LiCu₆In [P6̄m2] was studied in PET-OMAD-S (machine-learned potential), where its conventional cell volume (8 atoms) equals 101.9 Å³. Ba₂ZrSnO₆ [Fm3̄m] was studied in PET-OMAD-S (machine-learned potential), where its cell volume equals 572.3 Å³ and its number of atoms in the cell equals 40. MnCrO₄ [P2₁/c] was studied in PBE+U, where its unit cell volume equals 116.9 Å³, its number of atoms in the cell equals 12 and its volume per atom equals 9.740 Å³. Within B3LYP, K₃Cr₂P₃S₁₂ [P2₁/c] (remark: it relaxed far from the starting structure) is found to have a volume of the unit cell (Z = 4) of 2438 Å³. Within DFT (r2SCAN), Sr2HfTaO6 [Fm-3m] is found to have a unit cell volume of 540.8 Å³ and a number of atoms in the cell of 40. Within DFT (PBEsol), MnReRh₄Al₆ [I4/mmm] is found to have a unit cell volume of 318.1 Å³ and a number of formula units Z of 2. AlB2-type TiB₂ [P6/mmm] was studied in rVV10, where its cell volume V equals 25.77 Å³ and its number of formula units Z equals 1. ZrMoWO₈ [Cm] was studied in PET-OMat-S (machine-learned potential), where its unit cell volume equals 391.2 Å³, its number of formula units Z equals 2 and its volume per atom equals 17.78 Å³. Within PET-OMat-S+D3(BJ) (machine-learned potential), NaCl-type SrTe is found to have a volume of the unit cell (Z = 4) of 290.6 Å³. KIrS2 [P63/mmc] was studied in DFT (PBEsol), where its volume of the unit cell (8 atoms) equals 156.1 Å³. Cs₄Li₄Cu₂Ga₂Se₅S₃ [P1] was studied in DFT (r2SCAN), where its unit cell volume (20 atoms) equals 503.0 Å³. Within HSEsol, Cu₁₆Hg₈ThSi₇Te₃₂ [P4̄2m] is found to have a unit cell volume (64 atoms) of 1778 Å³.